Computed values

## AsHfMgP [P2/m]
HSE06 results
density of states within about 0.4 eV of the Fermi level: 0.103 states/eV per atom
energy of mixing from MgHfAs2 and MgHfP2 in the R-3m structure: 10.62 meV/atom

## Pt10CuNi [P2/m]
PBEsol+DMFT results
largest lasting moment of a d shell in the paramagnet: 0.544 μB
largest instantaneous moment of a d shell: 1.058 μB
mass enhancement of the quasiparticles: 1.277

## ordered AgTe0.5Se0.5 [Cm], positive charge carriers (holes)
r2SCAN+SOC results
remark: The undoped crystal's own electrons and holes change the coefficient by 10 μV/K or more up to 10²¹ per cm³ at 300 K, up to 10²¹ at 600 K and up to 10²¹ at 900 K, and the second set's often at heavier doping and lower temperature too. Those values, of which some even have their sign reversed, hang on the overlap, and on giving electrons and holes the same relaxation time. r2SCAN can close a real gap. HSE06 gives these bands no gap
Seebeck coefficient at 600 K (doping 1e+18 per cm³): -19 μV/K
Seebeck coefficient at 600 K (doping 1e+19 per cm³): -19 μV/K
Seebeck coefficient at 600 K (doping 1e+20 per cm³): -19 μV/K
Seebeck coefficient at 600 K (doping 1e+21 per cm³): -8 μV/K

## Co8IrRu [P3m1]
PBEsol results
energy of formation: 0.09 eV per atom

## GaO3Sc(110) surface [C2/c], terminated by O over Sc
r2SCAN results
outer atoms move out from slab middle (O): 0.00 Å

## aluminum nitride (AlN), C–H complex (C_N–H_i)
PBE0 results
transition level above valence band (+1/0): 0.86 eV
transition level above valence band (0/-2): 4.87 eV

## B2CsNbO6 [R-3m]
r2SCAN results
computed smallest direct gap: 2.654 eV

## V3O4Se2 [P3m1]
rVV10 results
net moment: 0.13 μB per atom